Calculated properties

LiNa₂P (space group P6₃/mmc, #194) by GGA-PBEsol -> unit-cell volume (Z = 2) 159.0 Å³
LuCuS₂ (space group R-3m, #166) by GGA-PBEsol -> unit cell volume (hexagonal axes, 12 atoms) 210.1 Å³, volume per atom 17.51 Å³
TaRuSn₂Zr₁₂O₃₂ (space group I-42m, #121) by r2SCAN meta-GGA -> unit cell volume (Z = 2) 1078 Å³
AlGaO₃ (space group I4/mcm, #140) by DFT-LDA -> unit cell volume (Z = 4) 182.1 Å³
AgGaSeS (space group Pna21) by GGA-PBE -> unit-cell volume 383.2 Å³, number of formula units Z 4
TiZr₂Hf₃Ge₃ (space group Amm2, #38) by MACE-MPA-0 (machine-learned potential) -> conventional cell volume (18 atoms) 340.5 Å³
BiPd₃Sr₂ (space group R-3m, #166) by r2SCAN meta-GGA -> cell volume (hexagonal axes, Z = 3) 411.5 Å³
12H-CdI₂ (space group P-3m1, #164) by r2SCAN+D3(BJ) -> cell volume (Z = 6) 650.4 Å³, volume per atom 36.13 Å³
RuScHf (space group Pmmm, #47) by PET-OMat-S (machine-learned potential) -> unit cell volume 226.9 Å³, number of formula units Z 4
TaHf₄Se₈Te₂ (space group P3m1, #156) by rev-vdW-DF2 -> cell volume (Z = 1) 377.4 Å³
GaAl₃Au₄Mg₄ (space group P-43m, #215) by GGA-PBEsol -> unit cell volume (12 atoms) 235.9 Å³
Mg8Ru5Os3B32 (space group Pmm2) by r2SCAN+rVV10 -> unit-cell volume 449.8 Å³, number of formula units Z 1, volume per atom 9.370 Å³
Heusler AlPt₂Sc by GGA-PBEsol -> unit cell volume (Z = 4) 252.3 Å³
Ba₉As₂Se₆ (space group Pnnm, #58) by r2SCAN meta-GGA -> unit-cell volume 2591 Å³, number of atoms in the cell 68, volume per atom 38.10 Å³
MgW2O6 (space group P42/mnm) by r2SCAN+rVV10 -> unit cell volume 194.2 Å³, number of atoms in the cell 18, volume per atom 10.79 Å³
MnSO4 (space group Cmcm) by r2SCAN meta-GGA -> volume of the unit cell 289.2 Å³, number of formula units Z 4, volume per atom 12.05 Å³